First-principles data

## ordered Hf0.5Zr0.5GeO4 (space group Pm)
SevenNet-0 (machine-learned potential) results
lowest optical phonon at the zone centre (negative if imaginary): 73.16 cm⁻¹

## hexagonal La2O3 (space group P-3m1), +3% biaxial strain parallel to (0001)
PBE+SOC results
calculated smallest direct gap: 3.951 eV
experiment: La2O3 (C-form, Ia-3): optical gap 5.6 eV (film, onset of strong absorption, UV absorption edge)